Calculated properties

Compound & Space group & Case & Theory & Remark & Result \\
\hline
ferroelectric orthorhombic ZrO$_2$ (110) covered by Pt (111) & - & - & r2SCAN+rVV10 with HSE06 band edges & this method failed a lab check: a barrier's change between two metals on one substrate & electron barrier 2.73 eV; hole barrier 2.77 eV \\
SrCaMgP2 & Cmc21 & - & r2SCAN+rVV10 and r2SCAN & - & strongest Raman line 185 cm-1; strongest Raman line percent of area 15; strongest Raman line efficiency 190 ×10⁻⁹ per cm per sr; total Raman efficiency 1300 ×10⁻⁹ per cm per sr; mean electronic permittivity 7.09 \\
CaBi$_6$V$_4$O$_{20}$ & P$\bar{1}$ & promethium substituting for calcium & r2SCAN with HSE06 band edges & further charges may be stable & zero phonon line (hole capture at charge 0) 3.18 eV; relaxation energy (hole capture at charge 0) 1.00 eV; mean phonon energy (hole capture at charge 0) 74 meV; lower bound on the Huang Rhys factor (hole capture at charge 0) 13.5; classical barrier to nonradiative capture (hole capture at charge 0) 1.19 eV; emission peak if radiative (hole capture at charge 0) 2.18 eV \\
Ti$_{12}$Sn$_3$Bi & Pmmm & - & r2SCAN & - & resistivity times mean free path along worst axis 23.1 ×10⁻¹⁶ Ω m²; spin polarisation of current 28 % \\
La$_6$CoRhIr$_2$ & R3 & - & r2SCAN & - & theoretical band gap with spin-orbit coupling 0.00 eV \\
C$_4$H$_6$ClLiO$_6$ & P$\bar{1}$ & mobile electrons & r2SCAN with spin–orbit coupling & The electrons are so heavy that they may hop rather than move in bands, which the calculation assumes & Seebeck coefficient at 600 K (doping 1e+18 per cm³) -775 μV/K; Seebeck coefficient at 600 K (doping 1e+19 per cm³) -577 μV/K; Seebeck coefficient at 600 K (doping 1e+20 per cm³) -378 μV/K; Seebeck coefficient at 600 K (doping 1e+21 per cm³) -179 μV/K \\
MgMn3Pd4 & Fmmm & - & r2SCAN & - & log moment slope with log volume 0.36; hydrostatic bulk modulus 130 GPa \\
Cd$_2$OS & Cmc2$_1$ & - & r2SCAN & - & electronic permittivity 6.38; ionic permittivity 7.11; refractive index 2.53; birefringence 0.103; reflectance below the gap 0.187; electronic polarisability 11.6 Å³ per formula unit \\
TeSO$_4$ & Cc & nitrogen substituting for oxygen & the study of a defect (r2SCAN, along one configuration coordinate) & - & defect's Huang-Rhys factor 16.7; room-temperature width of the acceptor's emission band 0.784 eV \\
Zn(AsF6)2 & P-1 & - & r2SCAN and r2SCAN+rVV10 & - & static dielectric constant 5 \\
NaTlSO$_4$ & P31c & - & r2SCAN shifted to the HSE06 gap & - & refractive index at long wavelengths 1.65; electronic permittivity 2.73; refractive index at 589 nm 1.68; birefringence at long wavelengths 0.008; birefringence at 589 nm 0.010; Abbe number 41 \\
Zr6C2NSe3 & C2/m & - & r2SCAN & - & interband ε2 (0.5 eV) 25; interband ε2 (0.75 eV) 24; interband ε2 (1 eV) 23; interband ε2 (1.25 eV) 21; interband ε2 (1.5 eV) 14; interband ε2 (2 eV) 8.0 \\
C$_6$H$_{12}$S$_2$ & P$\bar{1}$ & - & HSE06+D3(BJ) & - & theoretical smallest direct gap 3.412 eV \\
Ge4SSe3 & R-3m & - & PET-MAD-S 1.6 (machine-learned potential) & - & elastic constant C44 55.23 GPa; Poisson's ratio (Hill average) 0.238; longitudinal speed of sound in a polycrystal 4.462 km/s; transverse speed of sound in a polycrystal 2.618 km/s; elastic Debye temperature 309.4 K \\
BaCa$_2$S$_3$ & Immm & - & r2SCAN+SOC & - & theoretical band gap 2.6 eV \\
Fm-3m Pt(100) on P-4m2 AlInAs2(001) [zincblende (100)] & - & - & r2SCAN+rVV10 with HSE06 band edges & this method failed a lab check: a barrier's change between two metals on one substrate & electron barrier 0.531 eV; hole barrier 0.867 eV \\
amorphous Al3O3N & - & interstitial Na, mean over sites & HSE06 & this method failed its lab check in oxides; a learned potential made the glass; the carrier often lies away from the defect & transition level above valence band (+1/0) 4.41 eV; transition level below conduction band (+1/0) 0.16 eV \\
Sc$_2$Pd$_5$Sn & Pbam & 119Sn Mössbauer spectrum & r2SCAN & - & isomer shift against CaSnO3 or SnO2 (Sn) 1.49 mm/s; quadrupole splitting (Sn) -0.70 mm/s; field gradient Vzz (Sn) 7.89 ×10²¹ V/m²; field gradient's asymmetry (Sn) 0.70 \\
AgGaGeS4 & I-4 & Ga on Ge's site & r2SCAN with HSE06 band edges & further charges may be stable & unpaired electrons (charge 0) 1; unpaired electrons (charge -1) 0.00 \\
C6H12O14P2Zn & P-1 & holes & HSE06 with spin–orbit coupling & The holes are so heavy that they may hop rather than move in bands, which the calculation assumes & highest power factor over relaxation time (300 K) 5.0 ×10¹⁰ W/(m K² s); highest power factor over relaxation time (600 K) 6.0 ×10¹⁰ W/(m K² s); highest power factor over relaxation time (900 K) 5.1 ×10¹⁰ W/(m K² s) \\
MgAlON & Pca2$_1$ & - & HSE06 & - & theoretical least direct gap 4.34 eV; density 3.04 g/cm³; energy above competing phases 77 meV/atom \\
monoclinic ZrO2 & P21/c & Nb on Zr's site next to Y on Zr's site & r2SCAN & - & lowest energy found relative to the nearest pair (charge 0, 4.56 Å apart) 0.15 eV \\
Be$_4$TeSe$_3$ & I$\bar{4}$2m & - & r2SCAN & - & magnetic moment 0.0 μB per atom \\
PbIn$_2$S$_4$ & Pnma & - & HSE06 & - & theoretical band gap 2.1 eV \\